Simulation summary

| Formula | Symmetry | Theory | Remark | Result |
|---|---|---|---|---|
| Ta2Co12AlGa | I4/mmm | AM05 | another spin order may be lower | magnetic moment per formula unit 10.67 μB |
| Li2NiIr2Zn intermetallic | Cm, No. 8 | r2SCAN | the magnetic order is undecided | total magnetic moment 0.65 μB per formula unit |
| Ge2Te | P-3m1 | r2SCAN+rVV10 | - | total spin moment 0.00 μB/formula unit |
| Cr(SO4)F | C2/c | r2SCAN+U | - | total spin moment per formula unit 0.00 μB |
| Ba12V4O19 | C2/m | r2SCAN | the magnetic order is undecided | magnetic moment 4.00 μB/formula unit |
| Ta6Ir2Pt5Sn7 | C2 | r2SCAN | - | magnetic moment 0.00 μB/formula unit |
| K2MnCl4Br2 | I4/mmm, No. 139 | HSE06 | another spin order may be lower | total spin moment 3.00 μB per formula unit |
| titanium sulfide Ti23S25 | Pm, No. 6 | r2SCAN | the magnetic order is undecided | magnetic moment 1.29 μB per formula unit |
| cupric oxide | Cccm, No. 66 | PBEsol | - | net magnetic moment 0.00 μB per formula unit |
| Fe2Ga intermetallic | Immm, No. 71 | r2SCAN | - | magnetic moment per formula unit 5.06 μB |
| Rb2Cu2TeS | Immm, No. 71 | r2SCAN | - | total magnetic moment per formula unit 0.00 μB |
| strontium scandium uranium oxide Sr2ScUO6 | Fm-3m, No. 225 | r2SCAN+U | the magnetic order is undecided | net moment per formula unit 0.00 μB |